DFT results

YPuI<sub>6</sub> [C2] by r²SCAN+rVV10 -> energy above hull 8 meV/atom, cohesive energy 3.61 eV/atom, density 5.20 g/cm³, formation energy with spin-orbit coupling -1.482 eV/atom
CsNiFeF<sub>6</sub> [Imma] by r²SCAN+U -> energy above hull 0.0 meV/atom, density 4.30 g/cm³
RbKHfTe3 [P21/m] by r²SCAN+rVV10 -> energy above hull 5 meV/atom, cohesive energy 3.83 eV/atom, density 5.34 g/cm³, formation energy with spin-orbit coupling -1.167 eV/atom
Tb(SeO<sub>3</sub>)Cl [Pnma] by r2SCAN meta-GGA (remark: 4f levels left out) -> energy above hull 0.0 meV/atom, density 4.74 g/cm³
Tl2PdI2Br4 [C2/m] by r²SCAN+rVV10 -> energy above hull 9 meV/atom, cohesive energy 2.58 eV/atom, density 6.47 g/cm³, formation energy with spin-orbit coupling -0.538 eV/atom
C<sub>5</sub>H<sub>9</sub>N<sub>2</sub>O<sub>8</sub>Tm [C222<sub>1</sub>] by r²SCAN+rVV10 (remark: 4f levels left out) -> energy above hull 122 meV/atom, density 2.65 g/cm³
Li<sub>5</sub>PSe<sub>4</sub>F<sub>2</sub> [Amm2] by r2SCAN meta-GGA -> energy above hull 70 meV/atom, cohesive energy 3.52 eV/atom, density 3.15 g/cm³
KLaP<sub>4</sub>O<sub>12</sub> [P2<sub>1</sub>] by r2SCAN meta-GGA -> energy above hull 0.0 meV/atom, cohesive energy 5.58 eV/atom, density 3.22 g/cm³
Cs3(AsF6)F [P4/mbm] by r2SCAN meta-GGA -> energy above hull 67 meV/atom, cohesive energy 3.67 eV/atom, density 4.46 g/cm³
C<sub>24</sub>H<sub>34</sub>O<sub>2</sub>S<sub>2</sub> [P-1] by r²SCAN+rVV10 -> energy above hull 101 meV/atom, cohesive energy 4.61 eV/atom, density 1.29 g/cm³
Mg<sub>2</sub>HgZn<sub>2</sub>Se<sub>5</sub> [I-4m2] by r²SCAN+rVV10 -> energy above hull 29 meV/atom, cohesive energy 3.07 eV/atom, density 5.13 g/cm³, formation energy with spin-orbit coupling -0.944 eV/atom
Rb<sub>2</sub>UZrO<sub>6</sub> [Fm-3m] by r2SCAN meta-GGA -> energy above hull 30 meV/atom, cohesive energy 6.05 eV/atom, density 6.56 g/cm³, formation energy with spin-orbit coupling -3.108 eV/atom